Simulation summary

formula	symmetry	case	theory	remark	result
PdNi4Cu4	I4/mmm	(001) surface, 7.1 Å film	HSEsol	doubtful	spin polarisation near the Fermi level 1.86 %
CdSn2F6	P-1	-	r2SCAN+rVV10	-	energy above hull 3 meV/atom; cohesive energy 3.98 eV/atom; density 5.44 g/cm³; formation energy with spin-orbit coupling -2.463 eV/atom
Fe3Rh4Zn	Pmmm	-	r²SCAN	-	reflectance (450 nm) 60 %; reflectance (550 nm) 58 %; reflectance (633 nm) 58 %; reflectance (650 nm) 59 %
V8Ga3	C2/m	-	r²SCAN	-	states at the Fermi level 0.70 per eV per atom
Ag2CuPO4	P1	electron transport	HSE06 + spin-orbit coupling	-	highest power factor over relaxation time (300 K) 4.2 ×10¹⁰ W/(m K² s); highest power factor over relaxation time (600 K) 11 ×10¹⁰ W/(m K² s); highest power factor over relaxation time (900 K) 20 ×10¹⁰ W/(m K² s)
Mg4Pd15Sn	P4/mmm	-	r²SCAN	-	mean Bader charge (Mg) 1.62 e; mean Bader charge (Pd) -0.49 e; mean Bader charge (Sn) 0.90 e
rock-salt HfC	Fm-3m	+0.5% uniaxial strain along [110]	PBEsol	without LO-TO splitting	highest zone-center phonon frequency 456 cm-1
Ca3Lu4O9	R32	-	r²SCAN	-	formation energy -3.50 eV/atom